Calculated properties

* SnZrSe3Te (space group Pm): rev-vdW-DF2 unit cell volume (6 atoms) 167.6 Å³
* kesterite Cu₂NiGeS₄: GGA-PBEsol unit cell volume (16 atoms) 275.0 Å³, volume per atom 17.19 Å³
* In2 O4 Si1 Zn1 (space group C2/m): GGA-PBEsol unit cell volume (Z = 2) 193.2 Å³
* Ba1 Ge2 Mg2 (space group I4/mmm): GGA-PBEsol unit cell volume 241.9 Å³, number of atoms in the cell 10
* As1 Br1 Ca1 Mg1 (space group Pmm2): PBE+SOC unit cell volume (4 atoms) 135.9 Å³
* Al3 Co5 Ga3 (space group Imm2): r²SCAN unit cell volume (Z = 2) 267.0 Å³
* Cd1 Co1 Gd4 (space group F4̄3m): r²SCAN unit cell volume 2522 Å³, number of formula units Z 16
* Mo3 S3 Se7 W2 (space group Cm): PET-OMAD-S+D3(BJ) (machine-learned potential) unit cell volume 539.8 Å³, number of formula units Z 2
* Ga1 K2 Se6 Tl1 (space group Cm): r²SCAN unit cell volume (Z = 2) 591.8 Å³
* Ag2 Al1 F6 Na1 (space group Fm3̄m): PET-MAD-S 1.6 (machine-learned potential) unit cell volume (40 atoms) 490.9 Å³, volume per atom 12.27 Å³
* Ge1 Th2 (space group I4/mcm): r2SCAN+rVV10 unit cell volume 331.3 Å³, number of atoms in the cell 12
* Ti2V2S7Se (space group Pm): PBE+D3(BJ) unit cell volume 212.8 Å³, number of formula units Z 1
* Ge2 O4 Ti1 (space group P4₂/mbc): r2SCAN+U unit cell volume (28 atoms) 387.2 Å³
* Co4 Ga2 Mg1 V1 (space group P4/mmm): GGA-PBEsol unit cell volume (8 atoms) 93.46 Å³
* Ag1 Ir3 Ni2 (space group P3m1): GGA-PBE unit cell volume (6 atoms) 83.97 Å³
* Au1 Sb1 Sr1 (space group P6̄m2): GGA-PBEsol unit cell volume (Z = 1) 83.34 Å³, volume per atom 27.78 Å³
* Al1 Ca1 La1 O4 (space group I4mm): LDA unit cell volume 162.9 Å³, number of formula units Z 2, volume per atom 11.63 Å³
* stannite Ag₂ZnSnS₄: LDA unit cell volume (Z = 2) 343.4 Å³, volume per atom 21.46 Å³
* Bi1 I6 In1 Rb2 (space group R3): r2SCAN0 unit cell volume (hexagonal axes) 1457 Å³, number of formula units Z 3
* Ag1 F5 K1 Ni1 (space group Pmmm): r2SCAN+U unit cell volume (Z = 1) 119.8 Å³
* CsAuHg (space group I-42m): r²SCAN unit cell volume (24 atoms) 841.4 Å³
* Hg1 Mg2 S3 (space group P3m1): PET-OMat-S (machine-learned potential) unit cell volume (6 atoms) 146.1 Å³
* Y3Si (space group Pnma): r²SCAN unit cell volume (Z = 4) 449.1 Å³, volume per atom 28.07 Å³
* Pt1 W3 (space group P2/m): EAM (force field) unit cell volume 129.6 Å³, number of atoms in the cell 8, volume per atom 16.20 Å³
* Cd3 Hg1 S2 Te2 (space group P3m1): HSE unit cell volume 242.3 Å³, number of formula units Z 1, volume per atom 30.29 Å³
* CdHgZnSe3 (space group P3m1): PET-OMat-S+D3(BJ) (machine-learned potential) unit cell volume (Z = 2) 322.6 Å³
* Hf1 S4 Zr1 (space group Pmmn): SevenNet-l3i5+D3(BJ) (machine-learned potential) unit cell volume 244.2 Å³, number of formula units Z 2
* Ba2 Cl1 Na1 O6 (space group Fm3̄m): GGA-PBEsol unit cell volume (40 atoms) 511.8 Å³
* C1 Sc2 Sn2 Y2 (space group I4/mmm): MACE-MPA-0 (machine-learned potential) unit cell volume 317.3 Å³, number of formula units Z 2
* CsCl-type YTl: PET-OMAD-S (machine-learned potential) unit cell volume (2 atoms) 52.04 Å³
* Bi1 O6 Pb2 Ta1 (space group Amm2): rSCAN unit cell volume (Z = 2) 333.9 Å³
* C1 Cl3 F3 Ge1 (space group C2/m): rVV10 unit cell volume 676.4 Å³, number of atoms in the cell 32, volume per atom 21.14 Å³